Computed values

compound  space group  case  functional  remark  result
CaYTe2  P6_3/mmc  -  r²SCAN+rVV10  -  volume per atom 30.3 A^3/atom
NbVFe2  P4/mmm  -  DFT-r2SCAN  -  L* (CIELAB colour) 78; redness (a*) 2; colour coordinate b* 1; C* 3
T2-MgAl2C2  -  C-on-Al antisite, in the growth that favours it most  r²SCAN with HSE06 band edges  -  E_form (E_F at midgap) 3.95 eV
alpha-Ba2ZrF8  -  -  DFT-r2SCAN  -  lattice thermal conductivity along the most conductive direction at 300 K (BTE, r2SCAN) 1.38 W/m·K
Co6NiPt5  Immm  -  DFT-r2SCAN  -  DOS(E_F) 0.65 per eV per atom
PdPt6Zn2  C2/m  -  DFT-r2SCAN  -  V_zz(Pd) -3.24 ×10²¹ V/m²; Pd-site field-gradient asymmetry parameter 0.44; magnitude of C_Q(Pd) 51.6 MHz; highest nuclear quadrupole resonance frequency of palladium 15.0 MHz; V_zz(Zn) -2.13 ×10²¹ V/m²; Zn-site field-gradient asymmetry parameter 0.30
CaAsO3  P-1  holes  r²SCAN+SOC  -  maximum S²σ/τ at 300 K 8.5 ×10¹⁰ W/(m K² s); maximum S²σ/τ at 600 K 11 ×10¹⁰ W/(m K² s); maximum S²σ/τ at 900 K 11 ×10¹⁰ W/(m K² s)
Hf8CN4  R-3m  -  DFT-r2SCAN  -  bulk modulus K 205 GPa
TaW7  Im-3m  -  DFT-r2SCAN  -  volume per atom 16.1 A^3/atom
Sr3HfV2O9  C2  -  r²SCAN+U and HSE06  signs depend on the cell's orientation  piezoelectric modulus d14 12.6 pC/N; piezoelectric modulus d16 7.8 pC/N; piezoelectric modulus d21 1.2 pC/N; piezoelectric modulus d22 4.1 pC/N; piezoelectric modulus d23 1.0 pC/N; piezoelectric modulus d25 6.5 pC/N
CuAu-I ordered InGaAs2  P-4m2  Zn on Ga's site next to Zn on Ga's site, an ordered alloy  DFT-HSE06  -  binding energy of the complex for (Zn_Ga–Zn_Ga)²⁻ from Zn_Ga¹⁻ + Zn_Ga¹⁻ (> 0 is attractive) -0.29 eV
Ge2Sb2Se5  P-3m1  conduction electrons  HSE06+SOC  -  maximum S²σ/τ at 300 K 15 ×10¹⁰ W/(m K² s)
MoPt2Ge2Si  Pmc21  -  DFT-r2SCAN  -  stiffness matrix element C44 59.9 GPa; stiffness matrix element C55 103 GPa; stiffness matrix element C66 107 GPa
KNpO4  P2_1/c  -  DFT-HSE06  -  theoretical direct band gap 3.34 eV; theoretical energy gap including spin-orbit interaction 2.71 eV; theoretical spin-orbit-corrected direct band-gap energy 2.71 eV
wurtzite GaN  P63mc  Al on Ga's site next to F on N's site  DFT-r2SCAN  -  metastable (2+/1+) thermodynamic transition level above the valence band edge 2.17 eV; metastable (1+/0) thermodynamic transition level above the valence band edge 1.78 eV
Hf2CrN3  Immm  -  DFT-r2SCAN  -  E_form -1.50 eV per atom